DFT results

BaCaPH (space group P6₃mc) was studied in MACE-MPA-0 (machine-learned potential), where its unit cell volume equals 212.7 Å³ and its number of atoms in the cell equals 8.

Within MACE-MPA-0 (machine-learned potential), intermetallic V₂Ni₃ (space group Cmcm) is found to have a unit cell volume (Z = 4) of 235.2 Å³.

Within LDA, intermetallic Y₄RuCo (space group I422) is found to have a unit cell volume (Z = 2) of 265.5 Å³.

intermetallic V₆MnGa (space group Amm2) was studied in r2SCAN, where its unit cell volume (16 atoms) equals 210.6 Å³.

Within PBE+D3(BJ), ordered GaTe₀.₂₅Se₀.₂₅S₀.₅ (space group P3m1) is found to have a unit cell volume (16 atoms) of 389.6 Å³.

Within r²SCANh, KSbSe₂ (space group P1̄) is found to have a unit cell volume (Z = 4) of 502.2 Å³ and a volume per atom of 31.39 Å³.

AlB3As4 (space group R3m) was studied in LDA, where its unit cell volume (hexagonal axes, Z = 3) equals 366.8 Å³.

NiAs-type magnesium telluride was studied in SevenNet-0 (machine-learned potential), where its unit cell volume equals 108.0 Å³ and its number of atoms in the cell equals 4.